r2SCAN, of the electrons alone, at long wavelengths predicts that RbBr3 in Pnma, no. 62 has a n of 1.849 and a birefringence Δn of 0.450. r2SCAN, of the electrons alone predicts that Na2(NO2)(NO3) in C2 has a n of 1.496 and a birefringence Δn of 0.213. PBEsol, of the electrons alone predicts that AgZnPO4 in I-4, no. 82 has a n of 1.832 and a birefringence Δn of 0.062. r2SCAN, of the electrons alone, at long wavelengths gives Rb7CaLu6F27 in R3, no. 146 a n of 1.459 and a birefringence Δn of 0.007.